Computed values

Rb2Li3I5 in C2/m, monoclinic | r²SCAN+rVV10 | field gradient Vzz (Rb) -1.04 ×10²¹ V/m² | field gradient's asymmetry (Rb) 0.13 | quadrupole coupling size (Rb) 3.36 MHz | highest NQR line (Rb) 1.68 MHz